Q: What does r2SCAN+rVV10 give for C11H13NO3S (P-1)?
A: The energy above hull is 198 meV/atom, the cohesive energy is 4.78 eV/atom and the density is 1.51 g/cm³.

Q: What does r2SCAN+rVV10 give for CsSrBiBr6 (P312)?
A: The energy above hull is 56 meV/atom, the cohesive energy is 3.19 eV/atom, the density is 3.95 g/cm³ and the formation energy with spin-orbit coupling is -1.567 eV/atom.

Task: estimate the r2SCAN+rVV10 result for RbCl3 (Pnma).
Answer: energy above hull 0.0 meV/atom, cohesive energy 2.49 eV/atom and density 2.75 g/cm³

Task: estimate the r2SCAN+rVV10 result for Rb2NaVSe4 (Fddd).
Answer: energy above hull 31 meV/atom, cohesive energy 3.49 eV/atom and density 3.56 g/cm³

Q: What does r2SCAN+rVV10 give for C11H9Cl2NO6 (P-1)?
A: The energy above hull is 262 meV/atom, the cohesive energy is 4.94 eV/atom and the density is 1.83 g/cm³.

Task: estimate the r2SCAN+rVV10 result for K3Dy2BiTe6 (C2/m) (remark: 4f levels left out).
Answer: energy above hull 3 meV/atom, density 5.55 g/cm³ and formation energy with spin-orbit coupling -1.313 eV/atom

Q: What does r2SCAN+rVV10 give for C7H5BrN2 (P2_1/c)?
A: The energy above hull is 296 meV/atom, the cohesive energy is 5.10 eV/atom and the density is 2.01 g/cm³.

Q: What does r2SCAN give for HgZn3(CO3)4 (R32)?
A: The energy above hull is 14 meV/atom, the cohesive energy is 4.89 eV/atom, the density is 5.17 g/cm³ and the formation energy with spin-orbit coupling is -1.419 eV/atom.

Task: estimate the r2SCAN+U result for SrCoP2O7 (P2_1/c).
Answer: energy above hull 0.0 meV/atom and density 3.81 g/cm³

Q: What does r2SCAN give for Pb3Zn3V2PoO14 (P321)?
A: The energy above hull is 11 meV/atom, the cohesive energy is 4.52 eV/atom, the density is 6.62 g/cm³ and the formation energy with spin-orbit coupling is -1.659 eV/atom.

Q: What does r2SCAN+rVV10 give for Rb6Br2Cl3F (C2/m)?
A: The energy above hull is 48 meV/atom, the cohesive energy is 3.30 eV/atom and the density is 3.19 g/cm³.

Task: estimate the r2SCAN+rVV10 result for Na6I5Br (C2/m).
Answer: energy above hull 7 meV/atom, cohesive energy 2.82 eV/atom, density 3.74 g/cm³ and formation energy with spin-orbit coupling -1.507 eV/atom